DFT (r2SCAN) predicts that monoclinic SnCu3O4 (#8) has an elastic stiffness C46 of -10.0 GPa.

DFT (r2SCAN) predicts that monoclinic Pt2PdLa4 (#12) has an elastic stiffness C44 of 18.6 GPa, an elastic stiffness C55 of 14.2 GPa, an elastic stiffness C66 of 13.9 GPa, an elastic stiffness C15 of 3.8 GPa, an elastic stiffness C25 of -4.1 GPa and an elastic stiffness C35 of 1.8 GPa.